Calculated properties

* Pb6SSe2Te3 (space group C2/m): PET-OMat-S (machine-learned potential) unit-cell volume (24 atoms) 771.1 Å³
* Pd₆CuZn (space group P4/mmm, no. 123): r²SCAN conventional cell volume (Z = 1) 114.6 Å³
* Cu7Si2 (space group P-3m1): BEEF-vdW unit cell volume (9 atoms) 111.0 Å³, volume per atom 12.34 Å³
* ScInGaAlS₆ (space group R3, no. 146): GGA-PBE unit cell volume (hexagonal axes, Z = 3) 602.4 Å³
* Ca₂Lu₂O₅ (space group R-3m, no. 166): r²SCAN cell volume V (hexagonal axes, 27 atoms) 359.1 Å³
* Sr3Al2O6 (space group P21/c): r2SCAN+rVV10 cell volume 361.9 Å³, number of formula units Z 2
* Fe₄Co (space group Fmmm, no. 69): GGA-PBEsol volume of the unit cell 218.3 Å³, number of formula units Z 4
* InScSe₃ (space group P6₃/mmc, no. 194): LDA unit cell volume (10 atoms) 255.5 Å³
* Zr3WCoRuSi3 (space group Pm): PW91 cell volume (9 atoms) 143.8 Å³
* Be₃(BO₃)(CO₃)(OH) (space group P2₁, no. 4): HSE cell volume V 250.4 Å³, number of atoms in the cell 26
* KSn₂N₂ (space group R-3m, no. 166): r2SCAN+rVV10 unit cell volume (hexagonal axes, 15 atoms) 256.9 Å³
* Ba₂Sc₂Si₂O (space group I4/mmm, no. 139): r2SCAN+rVV10 unit-cell volume (14 atoms) 339.8 Å³